Calculated properties

formula, space group, functional, remark, highest optical phonon frequency at Γ [cm^-1]
Mg4ZnSe5, R3m, DFT-PBEsol, without LO-TO splitting, 329
TiLiRb2F6, Immm, r2SCAN+U, has imaginary modes; without LO-TO splitting, 506